First-principles data

formula; symmetry; case; method; remark; result
monoclinic SnSiSe3; #14; Si on the Se site, Wyck. 4e, frac. coords 0.51 0.72 0.81, defect's lowest-energy growth limit; r²SCAN+rVV10 with HSE06 band edges; further charges may be stable; "E_f(q = +1, EF = E_VBM) 1.77 eV; E_f(q = 0, EF = E_VBM) 2.04 eV; E_f(q = -1, EF = E_VBM) 2.92 eV; E_f(q = -2, EF = E_VBM) 3.93 eV"
tetragonal FeGa4Al; #140; -; r2SCAN meta-GGA; -; "saturation magnetic polarisation Js 0.21 T; degree of spin polarisation at the Fermi energy -34 %"